{"compound": "amorphous Si54N46 at 2.782 g/cm³", "method": "r²SCAN+rVV10", "remark": "a learned potential made the glass", "pressure in the simulation cell [GPa]": -2.9}
{"compound": "HfMo₂VC₄", "space_group": "P4/mmm", "method": "GGA-PBEsol", "mean atomic volume [Å^3/atom]": 10.3}
{"compound": "CoPb₂I₆", "space_group": "C2/m", "method": "LDA", "mean atomic volume [Å^3/atom]": 35.6}
{"compound": "Mg₃BN₃", "space_group": "P4/mmm", "system": "-2% biaxial strain in the (001) plane", "method": "r²SCAN", "wavenumber of the lowest-lying optical phonon at the Brillouin zone centre (negative if imaginary) [cm-1]": 152.5, "average lattice thermal conductivity at 300 K [W/(m·K)]": 25.08, "lattice thermal conductivity κ⊥ (normal to c) at 300 K [W/(m·K)]": 28.59, "lattice thermal conductivity (κxx + κyy + κzz)/3 at 300 K with one isotope per element [W/(m·K)]": 26.01}